{"compound": "Ru-Pt-Ni compound Ru₂PtNi", "space_group": "No. 10", "method": "optB88-vdW", "unit cell volume (Z = 1) [Å³]": 54.69}
{"compound": "Cu3Au-type Pt₃In", "method": "LDA", "unit cell volume (Z = 1) [Å³]": 62.17}